Computed values

crystal, space group, functional, result
triclinic TlCoFe2Cl8, #2, r²SCAN+U+rVV10, principal component of the electric field gradient at the iron site 11.1 ×10²¹ V/m²; EFG asymmetry parameter η at the Fe site 0.37
tetragonal BaSrNb4O12, #123, r²SCAN, principal component of the electric field gradient at the barium site 1.42 ×10²¹ V/m²; EFG asymmetry parameter η at the Ba site 0.00; magnitude of the Ba quadrupole coupling constant 8.09 MHz; Ba NQR frequency ν_NQR (highest line) 4.04 MHz; principal component of the electric field gradient at the strontium site -0.66 ×10²¹ V/m²; EFG asymmetry parameter η at the Sr site 0.00
cubic Y3Ru3InGa8, #221, r²SCAN, principal component of the electric field gradient at the indium site 0.00 ×10²¹ V/m²; principal component of the electric field gradient at the gallium site 10.5 ×10²¹ V/m²; EFG asymmetry parameter η at the Ga site 0.00; magnitude of the Ga quadrupole coupling constant 43.5 MHz; Ga NQR frequency ν_NQR (highest line) 21.8 MHz
C24H26N4O14Zn, P-1, r²SCAN+rVV10, principal component of the electric field gradient at the zinc site 4.31 ×10²¹ V/m²; EFG asymmetry parameter η at the Zn site 0.40; magnitude of the Zn quadrupole coupling constant 12.7 MHz; Zn NQR frequency ν_NQR (highest line) 3.70 MHz
monoclinic MnH2Cl4, #12, r²SCAN+U+rVV10, principal component of the electric field gradient at the manganese site 3.62 ×10²¹ V/m²; EFG asymmetry parameter η at the Mn site 0.37; magnitude of the Mn quadrupole coupling constant 28.9 MHz; Mn NQR frequency ν_NQR (highest line) 8.45 MHz; principal component of the electric field gradient at the hydrogen site 1.81 ×10²¹ V/m²; EFG asymmetry parameter η at the H site 0.03
triclinic CsH2ClF8, #2, r²SCAN, principal component of the electric field gradient at the cesium site -4.92 ×10²¹ V/m²; EFG asymmetry parameter η at the Cs site 0.56; magnitude of the Cs quadrupole coupling constant 0.408 MHz; Cs NQR frequency ν_NQR (highest line) 0.085 MHz; principal component of the electric field gradient at the hydrogen site 3.94 ×10²¹ V/m²; EFG asymmetry parameter η at the H site 0.01
tetragonal Y2Rh5Zn2Sn, #127, r²SCAN, principal component of the electric field gradient at the yttrium site -4.68 ×10²¹ V/m²; EFG asymmetry parameter η at the Y site 0.20; principal component of the electric field gradient at the zinc site -4.68 ×10²¹ V/m²; EFG asymmetry parameter η at the Zn site 0.27; magnitude of the Zn quadrupole coupling constant 13.8 MHz; Zn NQR frequency ν_NQR (highest line) 4.08 MHz
Sc2HfPt3Ge3, Amm2, r²SCAN, principal component of the electric field gradient at the scandium site -0.45 ×10²¹ V/m²; EFG asymmetry parameter η at the Sc site 0.08; magnitude of the Sc quadrupole coupling constant 2.39 MHz; Sc NQR frequency ν_NQR (highest line) 0.512 MHz
tetragonal GdBi2O4Cl, #123, r²SCAN, principal component of the electric field gradient at the gadolinium site -7.24 ×10²¹ V/m²; EFG asymmetry parameter η at the Gd site 0.00; magnitude of the Gd quadrupole coupling constant 222 MHz; Gd NQR frequency ν_NQR (highest line) 111 MHz; principal component of the electric field gradient at the bismuth site -24.0 ×10²¹ V/m²; EFG asymmetry parameter η at the Bi site 0.00
tetragonal YMgRh4In2, #123, r²SCAN, principal component of the electric field gradient at the rhodium site -1.78 ×10²¹ V/m²; EFG asymmetry parameter η at the Rh site 0.21
orthorhombic Ni3CuGe, #63, r²SCAN, principal component of the electric field gradient at the copper site -3.25 ×10²¹ V/m²; EFG asymmetry parameter η at the Cu site 0.11; magnitude of the Cu quadrupole coupling constant 17.3 MHz; Cu NQR frequency ν_NQR (highest line) 8.65 MHz; principal component of the electric field gradient at the germanium site -2.28 ×10²¹ V/m²; EFG asymmetry parameter η at the Ge site 0.33
MoNi6Al, P4/mmm, r²SCAN, principal component of the electric field gradient at the molybdenum site 3.96 ×10²¹ V/m²; EFG asymmetry parameter η at the Mo site 0.00; magnitude of the Mo quadrupole coupling constant 2.10 MHz; Mo NQR frequency ν_NQR (highest line) 0.631 MHz; principal component of the electric field gradient at the aluminum site 0.05 ×10²¹ V/m²; EFG asymmetry parameter η at the Al site 0.00